## RbLaS₂ (R3̄m, #166)
PBE+D3(BJ) results
volume of the conventional unit cell (hexagonal axes): 361.6 Å³
number of atoms in the cell: 12

## PdAu8Zn6 (R-3)
r2SCAN meta-GGA results
cell volume V (hexagonal axes): 769.8 Å³
number of atoms in the cell: 45

## HoPO4 (I41/amd)
r²SCAN+rVV10 results
unit cell volume: 279.8 Å³
number of atoms in the cell: 24

## Zn$_4$TeSe$_3$ (P$\bar{4}$3m)
PBE+U results
cell volume (8 atoms): 201.7 Å³

## CsSc10Te12 (P2/m)
r2SCAN meta-GGA results
unit cell volume (23 atoms): 697.8 Å³

## Au2CuZn (P4/mmm)
MACE-MPA-0 (machine-learned potential) results
remark: doubtful: it relaxed to a cell whose proportions differ from the given one's by over 8%
cell volume V (4 atoms): 62.57 Å³

## InGaAlN$_3$ (Cc)
PET-OMAD-S (machine-learned potential) results
volume of the conventional unit cell (24 atoms): 294.1 Å³

## rock-salt AgCl (Fm-3m)
PBE+D3(BJ) results
unit cell volume: 168.9 Å³
number of formula units Z: 4